Calculated properties

Ba2As2TeO9 in P-1 | DFT (r2SCAN) | CBM effective mass: 2.10 mₑ
AlHfSi in Cmcm | DFT (r2SCAN) | (ρλ)_max (worst transport axis): 16.1 ×10⁻¹⁶ Ω m²
RhPS4 in P-1, holes | r2SCAN with spin–orbit coupling (remark: The undoped crystal's own electrons and holes change the coefficient by 10 μV/K or more up to 10¹⁸ per cm³ at 900 K, and the second set's often at heavier doping and lower temperature too. Those values hang on the gap, and on giving electrons and holes the same relaxation time. r2SCAN usually makes a gap too narrow. HSE06 gives these bands a gap of 2.11 eV) | Seebeck coefficient at 300 K and a carrier concentration of 1e+18 cm⁻³: 682 μV K⁻¹ | Seebeck coefficient at 300 K and a carrier concentration of 1e+19 cm⁻³: 484 μV K⁻¹ | Seebeck coefficient at 300 K and a carrier concentration of 1e+20 cm⁻³: 289 μV K⁻¹ | Seebeck coefficient at 300 K and a carrier concentration of 1e+21 cm⁻³: 114 μV K⁻¹
MgSc3N in P21/m | DFT (r2SCAN) | scandium 3d occupation number per atom: 1.8 | centroid of the occupied Sc 3d PDOS (E_F = 0): -1.59 eV | nitrogen 2p occupation number per atom: 4.2 | centroid of the occupied N 2p PDOS (E_F = 0): -4.25 eV
NaScNp2O8 in Cmmm | DFT (r2SCAN) | electron effective mass along c: 1.9 mₑ | electron effective mass along b: 11 mₑ
Al2CuIr2CoV2 in P-4m2 | DFT (r2SCAN) | wavelength of the dip in reflectivity: 660 nm | minimum reflectance of the dip: 43 %
R-3m CuInO2(11-20) on Pca21 Bi2MoO6(110) | r2SCAN+rVV10 with HSE06 band edges | valence band offset ΔE_v (positive if lower in the substrate): 1.49 eV | conduction band offset ΔE_c (positive if lower in the substrate): 0.136 eV
Cs8As2Se in Immm | r2SCAN+rVV10 | average partial charge on cesium by Bader partitioning: 0.65 e | average partial charge on arsenic by Bader partitioning: -1.86 e | average partial charge on selenium by Bader partitioning: -1.48 e